Computed values

AlCo4 (space group I4/m, tetragonal) by r2SCAN → intraband plasma frequency 6.26 eV, root-mean-square Fermi velocity 5.19 ×10⁵ m/s, figure of merit ρ_0λ 8.99 ×10⁻¹⁶ Ω m², lowest plasma frequency ω_p 6.07 eV, Drude plasma energy (maximum over directions) 6.63 eV, ρλ along the most favorable axis 6.67 ×10⁻¹⁶ Ω m²
Cu3Ti4Zr2N3 (space group C2/c, monoclinic) by r2SCAN → intraband plasma frequency 3.10 eV, root-mean-square Fermi velocity 2.78 ×10⁵ m/s, figure of merit ρ_0λ 15.1 ×10⁻¹⁶ Ω m², lowest plasma frequency ω_p 2.07 eV, Drude plasma energy (maximum over directions) 3.66 eV, ρλ along the most favorable axis 11.2 ×10⁻¹⁶ Ω m²